Simulation summary

Compound	Space group	Case	Method	Result
ZnTe	F-43m	H migration by the interstitial mechanism, zinc-blende, charge +1	HSE06 hybrid DFT	migration barrier in all three dimensions 0.49 eV
Ni3Sb	Pmmn	-	r2SCAN meta-GGA	width of the hyperbolic frequency range 0.00 eV; mean ε2 over 800–2500 nm (interband only, no Drude term) 26
Pd2TaIn	P4/mmm	-	r2SCAN meta-GGA	electronic density of states at the Fermi level N(EF) 0.63 per eV per atom
Am3 Si4	No. 71	-	r2SCAN meta-GGA	ρλ along the worst axis 42.5 ×10⁻¹⁶ Ω m²; current spin polarization 19 %